DFT results

formula & case & method & phonon ⟨Γ/ω⟩ at 300 K (MLIP, BTE) [%] & proportion of lattice thermal conductivity due to interband phonon tunnelling at 300 K (Boltzmann transport, machine-learned interatomic potential) [%] & 4-phonon scattering normalised by total scattering for heat-transporting modes at 300 K (phonon Boltzmann equation, MLFF) [%] & phonon mean free path at which the normalized cumulative κL reaches 0.5 (BTE with an MLFF, T = 300 K) [nm] \\
\hline
quadruple perovskite CaCu3Ti4O12 & temperature: 300 & Boltzmann equation in PET-OMat, on a structure that the potential relaxed and DFT didn't & 5.12 & 30.88 & 17.7 & 3.3 \\